DFT results

Q: What does r2SCAN give for La$_{2}$TeF$_{4}$ (R$\bar{3}$m, #166)?
A: The nearest neighbours (La–F) is 2.42 Å and the nearest neighbours (La–Te) is 3.38 Å.

Q: What does r2SCAN+rVV10 give for CuBaP (Cmcm, #63)?
A: The nearest neighbours (Cu–P) is 2.21 Å and the nearest neighbours (Ba–P) is 3.20 Å.

Q: What does r2SCAN+U+rVV10 give for Fr2NiCl5 (P4/mmm)?
A: The nearest neighbours (Ni–Cl) is 2.25 Å and the nearest neighbours (Fr–Cl) is 3.58 Å.

Task: estimate the r2SCAN result for GaCu$_{2}$GdSr$_{2}$O$_{7}$ (Ima2, #46).
Answer: nearest neighbours (Ga–O) 1.83 Å, nearest neighbours (Cu–O) 1.93 Å, nearest neighbours (Gd–O) 2.40 Å and nearest neighbours (Sr–O) 2.46 Å